Si replacing Ga (Si_{Ga}) in Ag1 Ga1 Te3 Zn1 (Cm, monoclinic) was studied in r2SCAN+rVV10 with HSE06 band edges, where its unpaired electrons (charge +1) equals 0.00 and its unpaired electrons (charge 0) equals 1.
A neutral Se antisite on the Hg site (Se_{Hg}) (site 1 of 2) in Cd1 Hg1 Se3 Zn1 (P3m1, trigonal) (36-atom cell, from the pure elements) was studied in LDA, where its formation energy equals 1.6 eV.
amorphous HfO2 covered by largely disordered Hf3Pt, interfacial oxygen 4.5 nm⁻² was studied in r2SCAN with HSE06 band edges (remark: a learned potential made the glass; doubtful), where its hole barrier equals 4.546 eV.
Within HSE06, Cd2 Hg1 Mg1 S1 Se3 (Pm, monoclinic) is found to have a density of 5.422 g/cm³, a mean distance to the nearest neighbour of 2.571 Å, a lattice constant a of 7.367 Å, a lattice constant b of 4.281 Å, a lattice constant c of 7.393 Å and a β of the conventional cell of 109.3 °.
Within r²SCAN, F1 Na5 O16 Si4 Tm4 (I-4, tetragonal) is found to have a mean electron effective mass of 0.50 electron masses.
Within PET-OMat-S (machine-learned potential), Fe1 In1 Pt2 (P4/mmm, tetragonal) (remark: not the ground state) is found to have a volume of 16 Å³ per atom.
F6 Mg1 V1 (P4/mmm, tetragonal) (P4/mmm order with 33% unlike pairs) was studied in HSE06 (remark: doubtful), where its computed band gap equals 0.3 eV.
Within r2SCAN+rVV10, C12H8CuN5S2 (P-1, triclinic) is found to have a bulk modulus of 14 GPa.
Within r²SCAN, B1 K3 P2 (C2/c, monoclinic) is found to have a net magnetic moment of 0.0 μB per atom.
CaTm2S4 (Pnma) was studied in r²SCAN, where its field gradient Vzz (Ca) equals -0.69 ×10²¹ V/m², its field gradient's asymmetry (Ca) equals 0.71, its quadrupole coupling size (Ca) equals 0.677 MHz and its highest NQR line (Ca) equals 0.137 MHz.
Al3 Mg2 Ru1 (P63/mmc, hexagonal) was studied in r²SCAN, where its field gradient Vzz (Mg) equals 0.66 ×10²¹ V/m², its field gradient's asymmetry (Mg) equals 0.00, its quadrupole coupling size (Mg) equals 3.19 MHz, its highest NQR line (Mg) equals 0.956 MHz, its field gradient Vzz (Ru) equals -1.42 ×10²¹ V/m² and its field gradient's asymmetry (Ru) equals 0.00.
Within r²SCAN, Al4 Co5 Fe1 (P4/mmm, tetragonal) is found to have a formation energy of -0.5 eV per atom.
Ca1 Ge1 S2 (Pmn21, orthorhombic) was studied in r²SCAN, where its volume equals 22 Å³ per atom.
Within HISS, C1 Mn3 Zn1 (Pm-3m, cubic) is found to have a density of states within about 0.4 eV of the Fermi level of 0.240 states/eV per atom, a spin polarisation near the Fermi level of -17.66 % and a largest spin moment on one atom of 3.811 μB. Experimentally, it has an ordered moment of 1.6 μB (cubic, for Mn, ferromagnetic cubic phase, between 233 K and 380 K).
PrLuO3 (Pnma) was studied in r²SCAN, where its highest phonon frequency equals 639 cm-1, its mean phonon frequency equals 285 cm-1, its Debye temperature of the mean phonon frequency equals 546 K, its widest phonon gap equals 40 cm-1, its zero point energy equals 52.9 meV/atom and its isochoric specific heat at 298 K equals 0.285 J/(g K).
Within r²SCAN, the (101) surface of RbF·H2O (Pnma) (ending in RbO2 over 2 H, from the bulk band edges) is found to have a surface electron affinity of 0.6 eV.